First-principles data

1. tetragonal WCu₂ intermetallic [I4/mmm, #139]: HSE06 lowest zone-center optical phonon frequency (negative if imaginary) 138.7 cm-1
2. trigonal calcium magnesium iron oxide Ca₃MgFe₂O₉ [P3̄m1, #164]: PET-OMat-S (machine-learned potential) lowest zone-center optical phonon frequency (negative if imaginary) -159.3 cm-1
3. hexagonal NbS (niobium monosulfide) [P6̄m2, #187]: rev-vdW-DF2 lowest zone-center optical phonon frequency (negative if imaginary) 353.9 cm-1
4. tetragonal V₃Cr₅ intermetallic [P4/mmm, #123]: HSE06 lowest zone-center optical phonon frequency (negative if imaginary) 31.48 cm-1
5. SnGeSi [C2/m], -2.4% biaxial strain in the (100) plane: r²SCAN lowest zone-center optical phonon frequency (negative if imaginary) 57.55 cm-1
6. orthorhombic PdNi₂AgSn₂ intermetallic [Cmmm, #65]: HSE06 lowest zone-center optical phonon frequency (negative if imaginary) 22.27 cm-1
7. WP2 [Cmc21], +1% biaxial strain in the (100) plane: GGA-PBEsol lowest zone-center optical phonon frequency (negative if imaginary) 160.2 cm-1
8. rhombohedral cesium barium fluoride CsBaF₃ [R3c, #161], on the lattice of FrBaF3: GGA-PBEsol lowest zone-center optical phonon frequency (negative if imaginary) 49.68 cm-1
9. rhombohedral tin magnesium sulfide Sn₄MgS₅ [R3̄m, #166], on the lattice of Pb4MgS5: GGA-PBEsol lowest zone-center optical phonon frequency (negative if imaginary) -32.47 cm-1
10. rhombohedral BeHg₄SSe₄ [R3m, #160]: MACE-MPA-0 (machine-learned potential) lowest zone-center optical phonon frequency (negative if imaginary) 15.77 cm-1
11. hexagonal NbVCN [P6̄m2, #187]: PET-OMat-S (machine-learned potential) lowest zone-center optical phonon frequency (negative if imaginary) 119.9 cm-1
12. tetragonal potassium mercury tin selenide K₂HgSnSe₄ [I4̄2m, #121], +3% biaxial strain in the (001) plane: r²SCAN lowest zone-center optical phonon frequency (negative if imaginary) 34.57 cm-1
13. LaAuAs [P63/mmc]: r²SCAN lowest zone-center optical phonon frequency (negative if imaginary) -34.69 cm-1
14. cubic nickel tin germanide NiSnGe [F4̄3m, #216]: optB88-vdW lowest zone-center optical phonon frequency (negative if imaginary) 141.8 cm-1
15. Sr2AlO3H [I4mm], +3% biaxial strain in the (110) plane, other dimensions held: r²SCAN lowest zone-center optical phonon frequency (negative if imaginary) 112.3 cm-1, one-third of the trace of the high-frequency dielectric tensor 3.489, direction-averaged n(0) 1.868
16. tetragonal copper zinc bromide Cu₂ZnBr₄ [P4̄2m, #111]: GGA-PBEsol lowest zone-center optical phonon frequency (negative if imaginary) 47.81 cm-1
17. epsilon-indium monoselenide [P6̄m2, #187], +1.5% uniaxial strain along [11-20], other dimensions held: LDA lowest zone-center optical phonon frequency (negative if imaginary) 17.04 cm-1
18. GaInNAs [Pmn21]: HSE06 lowest zone-center optical phonon frequency (negative if imaginary) 76.00 cm-1
19. cubic Rb₂SeCl₆ [Fm3̄m, #225]: GGA-PBEsol lowest zone-center optical phonon frequency (negative if imaginary) 38.07 cm-1
20. La4Cu3Ge [Pmm2], +2.4% biaxial strain in the (001) plane: GGA-PBEsol lowest zone-center optical phonon frequency (negative if imaginary) 28.90 cm-1
21. orthorhombic Rb₂Li₄PSb [Pmm2, #25]: optPBE-vdW lowest zone-center optical phonon frequency (negative if imaginary) 39.38 cm-1
22. D1a WNi₄, +1.2% uniaxial strain along [110]: r²SCAN lowest zone-center optical phonon frequency (negative if imaginary) 178.7 cm-1
23. orthorhombic YGa₂ intermetallic [Cmcm, #63]: PET-OMAD-S (machine-learned potential) lowest zone-center optical phonon frequency (negative if imaginary) -49.91 cm-1
24. rhombohedral calcium palladium oxide CaPdO₃ [R3̄, #148]: r²SCAN lowest zone-center optical phonon frequency (negative if imaginary) 202.8 cm-1, orientation-averaged phonon thermal conductivity at room temperature 10.14 W/(m K), in-plane (⊥ c) lattice thermal conductivity at room temperature 11.21 W/(m K), c-axis phonon thermal conductivity κph at room temperature 7.983 W/(m K), orientation-averaged phonon thermal conductivity at room temperature for isotopically pure material 10.23 W/(m K)